Calculated properties

Within r2SCAN+rVV10, Nb2PtSe4S2 (space group No. 12) is found to have an ωp of 2.16 eV, an RMS Fermi velocity of 4.84 ×10⁵ m/s, an interconnect figure of merit ρλ of 55.3 ×10⁻¹⁶ Ω m², a minimum plasma frequency of 0.36 eV, a max. plasma freq. of 3.59 eV and a ρλ along the most favorable axis of 21.0 ×10⁻¹⁶ Ω m².

Within DFT-r2SCAN, CaNiCuGa2 (space group No. 119) is found to have an ωp of 5.89 eV, an RMS Fermi velocity of 6.69 ×10⁵ m/s, an interconnect figure of merit ρλ of 10.0 ×10⁻¹⁶ Ω m², a minimum plasma frequency of 5.48 eV, a max. plasma freq. of 6.08 eV and a ρλ along the most favorable axis of 9.11 ×10⁻¹⁶ Ω m².